{"formula": "orthorhombic NaP3O4Br2", "sg": "#38", "xc": "LDA", "remark": "doubtful: it relaxed to a cell whose proportions differ from the given one's by over 8%", "volume of the unit cell (Z = 2) [Å³]": 275.3}
{"formula": "Zr2Ru", "sg": "P-3m1", "xc": "PET-MAD-S 1.6 (machine-learned potential)", "volume of the unit cell (Z = 2) [Å³]": 113.2}
{"formula": "orthorhombic In2Al2NAs3", "sg": "#65", "xc": "PBEsol", "unit cell volume (Z = 2) [Å³]": 290.8}
{"formula": "cubic TmPaTc2", "sg": "#225", "xc": "r2SCAN", "cell volume (Z = 4) [Å³]": 310.9}
{"formula": "tetragonal Hf4V5", "sg": "#139", "xc": "PET-OMat-S (machine-learned potential)", "unit cell volume [Å³]": 314.4, "number of atoms in the cell": 18}
{"formula": "tetragonal MoPd4", "sg": "#87", "xc": "vdW-DF2", "unit cell volume [Å³]": 165.9, "number of formula units Z": 2}
{"formula": "LaCuCoP2", "sg": "I-4m2", "xc": "r2SCAN", "remark": "doubtful: it relaxed to a cell whose proportions differ from the given one's by over 8%", "volume of the unit cell [Å³]": 163.8, "number of formula units Z": 2, "volume per atom [Å³]": 16.38}
{"formula": "Hg2In4O2SeS4Cl2", "sg": "Pm", "xc": "r2SCAN+rVV10", "cell volume (Z = 2) [Å³]": 702.9}
{"formula": "Pt9AlGa2", "sg": "P-3m1", "xc": "mBEEF", "volume of the unit cell [Å³]": 170.8, "number of atoms in the cell": 12, "volume per atom [Å³]": 14.24}
{"formula": "cubic Rb3BiO3", "sg": "#198", "xc": "r2SCAN", "cell volume (28 atoms) [Å³]": 677.9}
{"formula": "orthorhombic BaMo2O7", "sg": "#57", "xc": "r2SCAN", "volume of the unit cell [Å³]": 721.6, "number of formula units Z": 4}
{"formula": "cubic MgInGa4Se8", "sg": "#216", "xc": "HSE12s", "unit cell volume [Å³]": 1306, "number of formula units Z": 4, "volume per atom [Å³]": 23.33}
{"formula": "monoclinic Ba2NbO(PO4)2F", "sg": "#4", "xc": "r2SCAN", "conventional cell volume [Å³]": 461.4, "number of atoms in the cell": 30, "volume per atom [Å³]": 15.38}
{"formula": "A15 V3Sb", "xc": "LAK", "cell volume [Å³]": 122.7, "number of formula units Z": 2}
{"formula": "ScAsO4", "sg": "Cmmm", "xc": "r2SCAN", "volume of the conventional unit cell (Z = 2) [Å³]": 126.6}
{"formula": "In3Ga5P4As4", "sg": "Cm", "xc": "GFN1-xTB (tight binding)", "volume of the conventional unit cell [Å³]": 765.5, "number of formula units Z": 2}